Crystal & Symmetry & Method & Result \\
\hline
Cu1 Li1 Ti4 & Cmmm, #65 & r2SCAN+SOC & volume of the conventional unit cell 188.3 Å³; number of formula units Z 2; volume per atom 15.69 Å³ \\
Nb2GaC MAX phase & P6_3/mmc, #194 & PET-OMat-S (machine-learned potential) & volume of the conventional unit cell 118.2 Å³; number of formula units Z 2 \\